BaSr2Ca3As6 [R32]; BEEF-vdW; arithmetic mean of the Voigt and Reuss shear moduli 24.19 GPa; polycrystalline Young's modulus (Hill) 59.98 GPa; maximum zone-centre phonon frequency ω_max of the modelled cell 212.4 cm-1; enthalpy of mixing ΔH_mix from the P-6m2 end members BaCaAs2 and SrCaAs2 5.621 meV atom⁻¹; ν_VRH 0.240; polycrystalline longitudinal sound velocity 4.209 km/s
PtCrRuV [Pmmm]; MACE-MPA-0 (machine-learned potential); arithmetic mean of the Voigt and Reuss shear moduli 110.8 GPa; polycrystalline Young's modulus (Hill) 281.3 GPa; ν_VRH 0.270; polycrystalline longitudinal sound velocity 5.417 km/s; transverse acoustic velocity vT in polycrystalline form 3.041 km/s; θD from elastic constants 419.7 K
Na2K2SeTe [P4mm]; DFT (PBEsol); arithmetic mean of the Voigt and Reuss shear moduli 10.98 GPa; polycrystalline Young's modulus (Hill) 27.84 GPa; elastic stiffness constant C11 37.36 GPa; elastic stiffness constant C12 6.48 GPa; elastic stiffness constant C13 14.72 GPa
HgBe4Te5 [I-4m2]; PET-OMat-S+D3(BJ) (machine-learned potential); arithmetic mean of the Voigt and Reuss shear moduli 30.71 GPa; polycrystalline Young's modulus (Hill) 78.06 GPa; elastic stiffness constant C11 102.1 GPa; elastic stiffness constant C12 23.78 GPa; elastic stiffness constant C13 43.00 GPa; elastic stiffness constant C33 87.35 GPa